When Hf2Se3 (Cc, monoclinic) is calculated with r²SCAN, the elastic constant (C46) is 0.4 GPa. When Hf2Ti3C4 (C2/m, monoclinic) is calculated with r²SCAN, the formation energy is -0.94 eV/atom. We ran r²SCAN on SrMn5P3 (Cmcm, orthorhombic) and found that its volume is 16.0 Å³/atom. We ran r²SCAN on CoSbP (P21/c, monoclinic) and found that its energy above hull is 34 meV/atom, its cohesive energy is 3.87 eV/atom, its density is 7.20 g/cm³ and its formation energy with spin-orbit coupling is -0.312 eV/atom. We ran r²SCAN with HSE06 band edges on a Ba-on-K substitution (BaK) in KNaNdTaO5 (P4/nmm, tetragonal) (remark: further charges may be stable) and found that its unpaired electrons (charge +1) is 0.00 and its unpaired electrons (charge 0) is 1. When Mo3Si on InAlP2(110) is calculated with r²SCAN, the interface energy is 1.56 J/m². When C14H20ClIrN2S (P-1, triclinic) is calculated with r²SCAN+rVV10, the mean Bader charge (N) is -1.31 e, the mean Bader charge (H) is 0.05 e, the mean Bader charge (Ir) is 0.54 e, the mean Bader charge (C) is 0.12 e, the mean Bader charge (S) is -0.07 e and the mean Bader charge (Cl) is -0.61 e. When NiCuAg3 (Cm, monoclinic) (at 16 gigapascals) is calculated with EAM (force field), the lowest optical phonon at the zone centre (negative if imaginary) is 122.4 cm⁻¹. We ran r²SCAN with HSE06 band edges on a Cl-on-O substitution (ClO) in α-AlPO4 (on the 6c site with fractional coordinates (0.16, 0.74, 0.78)) and found that its zero phonon line (hole capture at charge -1) is 4.82 eV, its relaxation energy (hole capture at charge -1) is 2.62 eV, its mean phonon energy (hole capture at charge -1) is 48 meV, its classical barrier to nonradiative capture (hole capture at charge -1) is 0.46 eV, its emission peak if radiative (hole capture at charge -1) is 2.20 eV and its emission width at 300 K (hole capture at charge -1) is 0.98 eV. We ran r²SCAN shifted to the HSE06 gap on AgInO(SO4) (C2/c, monoclinic) and found that its onset of direct absorption at 1 per μm is 3.99 eV, its calculated onset above band gap is 0.57 eV, its onset of direct absorption at 10 per μm is 6.32 eV, its direct absorption at 589 nm is 0.00 per μm and its efficiency of an ideal solar cell 0.5 μm thick by direct absorption is 0.3 %. When Tl2Hg3S4 (C2/c, monoclinic) is calculated with r²SCAN+rVV10, the rms displacement at 298 K (Tl, a) is 0.172 Å, the rms displacement at 298 K (Tl, b) is 0.171 Å, the rms displacement at 298 K (Tl, c) is 0.165 Å, the rms displacement at 298 K (Hg, a) is 0.168 Å, the rms displacement at 298 K (Hg, b) is 0.126 Å and the rms displacement at 298 K (Hg, c) is 0.161 Å. When the ZnS0.125Te0.875/GaSb interface on a (110) GaSb substrate is calculated with HSE06 with spin–orbit coupling, the hole barrier from the first layer into the second is -0.799 eV, the calculated first layer's gap is 1.704 eV and the calculated second layer's gap is 0.593 eV. We ran r²SCAN+U on Rb2FeF4 (I4/mmm, tetragonal) and found that its electron mass (in the ab plane) is 0.49 m_e and its electron mass (along c) is 0.56 m_e. When TaNi6Sn (P4/mmm, tetragonal) is calculated with r²SCAN, the mean Bader basin volume (Ta) is 12.3 Å³, the mean Bader basin volume (Ni) is 11.8 Å³ and the mean Bader basin volume (Sn) is 15.1 Å³. When LaAuAl5 (P4/mmm, tetragonal) is calculated with r²SCAN, the unscreened plasma energy of free electrons is 5.07 eV, the least unscreened plasma energy over polarisations is 3.42 eV, the lowest plasmon is 14.35 eV, the sunlight absorbed by an opaque piece is 37 %, the daylight through a 10 nm film is 18 % and the width of hyperbolic range is 0.00 eV. We ran r²SCAN on Y6Fe2Zn (Immm, orthorhombic) and found that its mean Bader charge (Y) is 1.01 e, its mean Bader charge (Fe) is -1.92 e and its mean Bader charge (Zn) is -2.22 e. We ran r²SCAN+rVV10 on Ca3Bi2 (P-3m1, trigonal) (remark: without LO-TO splitting) and found that its highest zone-center phonon frequency is 186 cm-1. When monoclinic FeAsO4 (P21/c, monoclinic) is calculated with r²SCAN+U, the Curie Weiss temperature is -168 K. We ran r²SCAN with HSE06 band edges on a F-on-S substitution (FS) in skutterudite Co2Ge3S3 (18f position, fractional coordinates 0.02, 0.84, 0.83, synthesis conditions most favouring the defect) (remark: further charges may be stable) and found that its formation energy with Fermi level in mid gap is 1.76 eV. When AgSbTe2 (Cmmm) is calculated with r²SCAN, the density of states within about 0.2 eV of the Fermi level is 0.393 states/eV per atom. When the Ta vacancy (VTa) in Ca4Ta2O9 (P21/c, monoclinic) (4e site at (0.17, 0.51, 0.34), most favorable growth conditions for the defect) is calculated with r²SCAN with HSE06 band edges, the formation energy with Fermi level at valence band top (charge -4) is 15.95 eV and the formation energy with Fermi level at valence band top (charge -5) is 18.71 eV. We ran HSE12s on Ag4Al (Immm, orthorhombic) and found that its calculated band gap is 0.00 eV. We ran r²SCAN on Y3CuGa3Si2 (P-62m, hexagonal) and found that its plasma frequency is 3.71 eV, its rms Fermi velocity is 5.43 ×10⁵ m/s, its resistivity times mean free path is 20.3 ×10⁻¹⁶ Ω m², its lowest plasma frequency is 3.30 eV, its highest plasma frequency is 3.89 eV and its resistivity times mean free path along best axis is 18.3 ×10⁻¹⁶ Ω m². We ran r²SCAN on Mg3Au4Ga7 (C2/m, monoclinic) and found that its unscreened plasma energy of free electrons is 5.67 eV, its least unscreened plasma energy over polarisations is 4.44 eV, its lowest plasmon is 13.24 eV, its plasmonic quality −ε1/ε2 at 633 nm is 0.71, its sunlight absorbed by an opaque piece is 23 % and its daylight through a 10 nm film is 14 %. We ran r²SCAN shifted to the HSE06 gap on KTlO2 (R-3m, rhombohedral) and found that its refractive index at long wavelengths is 2.11, its electronic permittivity is 4.44, its refractive index at 589 nm is 2.23, its birefringence at long wavelengths is 0.137, its birefringence at 589 nm is 0.160 and its onset of direct absorption at 1 per μm is 2.69 eV. When Tl6SeO12 (R-3, rhombohedral) is calculated with r²SCAN, the interband onset is 0.30 eV, the sunlight absorbed by an opaque piece is 80 %, the daylight through a 10 nm film is 74 %, the width of hyperbolic range is 0.00 eV and the mean interband ε2 from 800 to 2500 nm is 1.2. When In3Al2As3Bi2 (R3m, rhombohedral) is calculated with PET-OMat-S+D3(BJ) (machine-learned potential), the shear modulus (Hill average) is 20.44 GPa, the Young's modulus (Hill average) is 53.63 GPa, the elastic constant C11 is 75.26 GPa, the elastic constant C12 is 32.64 GPa, the elastic constant C13 is 30.77 GPa and the elastic constant C33 is 89.81 GPa. We ran r²SCAN on KTa(AsO4)2 (C2/m) and found that its field gradient Vzz (K) is -1.86 ×10²¹ V/m², its field gradient's asymmetry (K) is 0.19, its quadrupole coupling size (K) is 2.71 MHz, its highest NQR line (K) is 1.36 MHz, its field gradient Vzz (Ta) is -9.13 ×10²¹ V/m² and its field gradient's asymmetry (Ta) is 0.80. We ran rev-vdW-DF2 on Cu3P (Pm-3m, cubic) and found that its lowest optical phonon at the zone centre (negative if imaginary) is -60.46 cm⁻¹. When AgTaMoO6 (P-31c, trigonal) is calculated with r²SCAN, the field gradient Vzz (Ag) is 1.37 ×10²¹ V/m², the field gradient's asymmetry (Ag) is 0.00, the field gradient Vzz (Ta) is 3.92 ×10²¹ V/m², the field gradient's asymmetry (Ta) is 0.00, the quadrupole coupling size (Ta) is 301 MHz and the highest NQR line (Ta) is 64.4 MHz. We ran r²SCAN on Ta2NbAl (P4/mmm, tetragonal) and found that its interband ε2 (0.5 eV) is 50, its interband ε2 (0.75 eV) is 43, its interband ε2 (1 eV) is 36, its interband ε2 (1.25 eV) is 36, its interband ε2 (1.5 eV) is 36 and its interband ε2 (2 eV) is 29. We ran HSE on HfTi3Ga2 (Pmc21) and found that its density of states within about 0.4 eV of the Fermi level is 0.630 states/eV per atom.